Computed values

When Ir2CuZn [C2/m] is calculated with r2SCAN meta-GGA, the DOS at the Fermi level (SOC included) is 0.61 per eV per atom and the cohesive energy E_c including the spin-orbit interaction is 4.62 eV/atom.
When AuIr2Mg8 [C2/m] is calculated with r2SCAN meta-GGA, the DOS at the Fermi level (SOC included) is 0.34 per eV per atom.
We ran r2SCAN meta-GGA on Ti2RhAuAl2 [P-6m2] and found that its DOS at the Fermi level (SOC included) is 0.48 per eV per atom.
When Ca2Rh3Au [R-3m] is calculated with r2SCAN meta-GGA, the DOS at the Fermi level (SOC included) is 0.63 per eV per atom.
When Ga2Hf2Pt [P4/mbm] is calculated with r2SCAN meta-GGA, the DOS at the Fermi level (SOC included) is 0.26 per eV per atom.
When Ca3LaTe6Y2 [C2/m] is calculated with r2SCAN+rVV10, the DOS at the Fermi level (SOC included) is 0.44 per eV per atom.
We ran r2SCAN meta-GGA on LaAu2Ga [P63/mmc] and found that its DOS at the Fermi level (SOC included) is 0.52 per eV per atom.
When Pd2Sn2Sr [I4/mmm] is calculated with r2SCAN meta-GGA, the DOS at the Fermi level (SOC included) is 0.52 per eV per atom.
We ran r2SCAN meta-GGA on AuCr2S4 [Fd-3m] and found that its DOS at the Fermi level (SOC included) is 0.37 per eV per atom.
When CrCu4Te4 [I-42m] is calculated with r2SCAN meta-GGA, the DOS at the Fermi level (SOC included) is 0.43 per eV per atom.
When Pd2SnY2 [Cmmm] is calculated with r2SCAN meta-GGA, the DOS at the Fermi level (SOC included) is 0.44 per eV per atom.
When CaHf2N3 [P63/mmc] is calculated with r2SCAN meta-GGA, the DOS at the Fermi level (SOC included) is 0.18 per eV per atom and the cohesive energy E_c including the spin-orbit interaction is 6.59 eV/atom.
We ran r2SCAN+rVV10 on HgCdTeSe [R3m] and found that its DOS at the Fermi level (SOC included) is 0.00 per eV per atom.
We ran r2SCAN meta-GGA on Hf2NiPdCu2Al2 [P-4m2] and found that its DOS at the Fermi level (SOC included) is 0.38 per eV per atom.
We ran r2SCAN meta-GGA on Ga2MgPt4Sc [P4/mmm] and found that its DOS at the Fermi level (SOC included) is 0.27 per eV per atom.
When IPa2Se4 [Ima2] is calculated with r2SCAN+rVV10, the DOS at the Fermi level (SOC included) is 0.48 per eV per atom.
We ran r2SCAN+rVV10 on Ba2SbSe5Te [Cmc21] and found that its DOS at the Fermi level (SOC included) is 0.11 per eV per atom.
When Nb3RuTa6 [P21/m] is calculated with r2SCAN meta-GGA, the DOS at the Fermi level (SOC included) is 1.09 per eV per atom and the cohesive energy E_c including the spin-orbit interaction is 7.15 eV/atom.
We ran r2SCAN meta-GGA on RhSb [Pnma] and found that its DOS at the Fermi level (SOC included) is 0.37 per eV per atom.
We ran r2SCAN+rVV10 on AuBa4Ga [P4/mmm] and found that its DOS at the Fermi level (SOC included) is 0.77 per eV per atom.
We ran r2SCAN meta-GGA on Al3PdTa2 [P63/mmc] and found that its DOS at the Fermi level (SOC included) is 0.30 per eV per atom.
When Ag2AuInMg2Sc2 [P-4m2] is calculated with r2SCAN meta-GGA, the DOS at the Fermi level (SOC included) is 0.46 per eV per atom.
We ran r2SCAN meta-GGA on Au2CuIn3Sc3 [P-62m] and found that its DOS at the Fermi level (SOC included) is 0.23 per eV per atom.
When BiHfTi2 [P4/mmm] is calculated with r2SCAN meta-GGA, the DOS at the Fermi level (SOC included) is 0.83 per eV per atom.